Calculated properties

HSE06 gives a Ge–vacancy defect pair (Ge$_{Al}$–V$_{Al}$) in sapphire (Al$_{2}$O$_{3}$) (remark: Ge_Al–v_Al(+2) can rearrange into a lower defect; the host may rearrange around Ge_Al–v_Al(+2); Ge_Al–v_Al can rearrange into a lower defect) a M$_{tot}$ (q = +2) of 2 μ_B.